Simulation summary

Cu4Mg2La3 (#12) by DFT (r2SCAN) -> elastic constant C46 -5.7 GPa
Im-3m W(100) deposited on Fm-3m NaF(100) by r2SCAN+rVV10 (remark: this method failed a lab check: work of separation) -> interfacial work of separation 1.32 J/m^2
RbAmO5C (#194) by DFT (r2SCAN) -> mean Bader effective charge QB of Rb 0.90 e, mean Bader effective charge QB of Am 2.38 e, mean Bader effective charge QB of C 2.35 e, mean Bader effective charge QB of O -1.13 e
In3Pt3La (#176) by DFT (r2SCAN) -> Fermi-level DOS including spin-orbit effects 0.50 per eV per atom